Q: What does HSE give for CuPt-type InGaP2 (R3m order with 50% unlike pairs) (remark: doubtful: it includes the strain energy of another functional's geometry)?
A: The energy relative to the R3m order with 25% unlike pairs is 0.930 meV/atom.